Simulation summary

We ran r²SCAN on ordered Ge$_{0.5}$Si$_{0.5}$C (P$\bar{4}$m2) (+2.4% equibiaxial strain in (001)) and found that its strain-induced change in total energy is 15.78 meV per atom and its mean in-plane stress (negative in compression) is 9.275 GPa.